Computed values

According to r2SCAN with HSE06 band edges, the point defect Lu<sub>i</sub> in cubic Lu<sub>2</sub>O<sub>3</sub> (growth conditions most conducive to defect formation) (remark: further charges may be stable) has a defect formation energy of the +3 charge state for E<sub>F</sub> at the valence band edge of -7.75 eV, a defect formation energy of the +2 charge state for E<sub>F</sub> at the valence band edge of -3.95 eV, a defect formation energy of the +1 charge state for E<sub>F</sub> at the valence band edge of 0.47 eV and a defect formation energy of the 0 charge state for E<sub>F</sub> at the valence band edge of 5.79 eV.
At the r2SCAN, from the Fermi surface level, CaPd4Si3 (P4/mmm) shows a ⟨ħω_p⟩ of 4.94 eV.
According to HSE06, Ni<sub>2</sub>GaO<sub>4</sub> (Imma, no. 74) has a largest atom-resolved magnetic moment of 1.70 Bohr magnetons, a saturation magnetization of 0.51 T and an energy of the lowest non-ferromagnetic order relative to the ferromagnetic state of 50 meV per magnetic atom.
At the r2SCAN+rVV10 level, YSn2Te4 (Cmcm) shows an Y 4d projected DOS at the Fermi level (states/eV per Y atom) of 0.26, a Sn 5s projected DOS at the Fermi level (states/eV per Sn atom) of 0.27, a Sn 5p projected DOS at the Fermi level (states/eV per Sn atom) of 0.12, a Te 5s projected DOS at the Fermi level (states/eV per Te atom) of 0.011 and a Te 5p projected DOS at the Fermi level (states/eV per Te atom) of 0.43.
According to RPBE, scheelite-type PbMoO<sub>4</sub> (remark: the highest of several in any direction) has a LO phonon frequency at Γ of 852 cm-1.
At the PET-OMat-S+D3(BJ) (machine-learned potential) level, LiTaI6 (C2/m) shows a formation energy of -0.92 eV per atom.
According to r2SCAN, YInN2 (R-3m) has a computed E<sub>gap</sub> of 2.10 eV.
According to r2SCAN, a Mg<sub>Al</sub>-Si<sub>Al</sub> pair in wurtzite AlN (P6<sub>3</sub>mc, no. 186) has a transition level ε(+1/0) measured from the VBM of -0.14 eV.